Compound & Symmetry & Theory & Unit cell volume [Å³] & Number of atoms in the cell \\
\hline
MnCdSb$_{2}$S$_{2}$ & Pm, no. 6 & SevenNet-l3i5 (machine-learned potential) & 133.1 & 6 \\